Simulation summary

Co-Ni compound Co<sub>4</sub>Ni [I4/m, #87]; DFT (r2SCAN); conventional cell volume (10 atoms): 107.0 Å³
baria (BaO) [P4/nmm, #129]; MACE-MPA-0+D3(BJ) (machine-learned potential); conventional cell volume (Z = 2): 87.06 Å³
Y-Ru-Al-Sn compound Y<sub>3</sub>RuAl<sub>3</sub>Sn<sub>2</sub> [P-62m, #189]; DFT-PBEsol; unit cell volume: 191.8 Å³; number of atoms in the cell: 9
cadmium monoantimonide (CdSb) [Pbca, #61]; PET-MAD (a learned potential that was trained on r2SCAN), at its own relaxed structure and not DFT's; unit cell volume (Z = 8): 468.8 Å³
AcGe<sub>3</sub> (actinium germanide) [R-3m, #166]; DFT (r2SCAN); volume of the conventional unit cell (hexagonal axes, Z = 9): 853.9 Å³; volume per atom: 23.72 Å³
PbSnS<sub>2</sub> (lead tin sulfide) [P-1, #2]; rev-vdW-DF2; unit cell volume (Z = 4): 403.7 Å³
lutecium (Lu) [P6<sub>3</sub>/mmc, #194]; PET-OMat-S (machine-learned potential); conventional cell volume: 59.02 Å³; number of atoms in the cell: 2
Cd<sub>2</sub>Li<sub>2</sub>PSb [R3m, #160]; SevenNet-l3i5 (machine-learned potential); unit-cell volume (hexagonal axes): 398.2 Å³; number of formula units Z: 3